Calculated properties

formula  space group  functional  α_L (directional mean, 300 K, PBEsol) [ppm/°C]  average linear thermal expansion coefficient from 300 to 1000 K calculated with PBEsol [ppm/°C]  GGA-PBEsol mean Grüneisen coefficient at 300 K  thermal pressure coefficient αK_T at 300 K (PBEsol) [MPa/K]
BeCd₃S₄  I-42m, tetragonal  PBEsol, quasi-harmonic to first order  5.6  6.7  0.67  1.13